compound & space group & functional & remark & total spin moment [μB/formula unit] \\
\hline
MgPd₂Pr & Fm3̄m & DFT (r2SCAN) & 4f moments left out & 0.00 \\
InGa14SnO24 & P1 & r2SCANh & - & 0.00 \\
Ga₂GeSe & I4̄2d & HSEsol & - & 0.00 \\
Ga₆GdO₃₆Y₁₇ & Cm & PBE0 & the magnetic order is undecided & 7.00 \\
Te₂Tl₂Zn & Ibam & DFT (r2SCAN) & - & 0.00 \\
Ag₂CuF₄ & Cmce & mTASK & other calculations of this phase find no net moment & 1.00 \\
LiInN & P-3m1 & DFT (r2SCAN) & - & 0.00 \\
C₄SiTi₆V & P6̄m2 & SCAN & another spin order may be lower & 1.22 \\
As₃Fe₂Mn & Cmc2₁ & DFT (r2SCAN) & - & 0.00 \\
CuNi₄Pt₅ & P4/mmm & DFT (r2SCAN) & another spin order may be lower & 5.49 \\
MnNi & Cmmm & DFT-PBEsol & doubtful; another spin order may be lower & 1.47 \\
GeNiSb₂ & P2₁/c & DFT (r2SCAN) & - & 0.00 \\
BeNb₂Si₃Zr₃ & P6₃/mcm & DFT (r2SCAN) & - & 0.00 \\
Li2MgS2 & Pmn21 & hybrid DFT (HSE06) & - & 0.00 \\
gallium(II) oxide & Pbca & DFT (r2SCAN) & - & 0.00 \\
bismuth thioiodide & P3m1 & r2SCAN+D4 & - & 0.00 \\
CoFePt₂ & P4/mmm & DFT (r2SCAN) & - & 5.85 \\
MgMnO₃ & I4/mcm & RPBE & - & 0.00 \\
AgLa₄Ni & P2₁/m & DFT (r2SCAN) & - & 0.00 \\
HoAuSn & F-43m & WC & other calculations of this phase find no net moment & 3.75 \\
CuF₄Li₂ & C2/m & DFT (r2SCAN) & - & 0.00 \\
Fe₂GaMn₄Sn & Pmmm & LDA (VWN) & another spin order may be lower & 11.33 \\
BaBi₄CaMn₂ & P4mm & DFT (r2SCAN) & not the ground state & 8.69 \\
B₄Co₄Nd & P4₂/n & r2SCAN+rVV10 & 4f moments left out; the magnetic order is undecided & 0.00 \\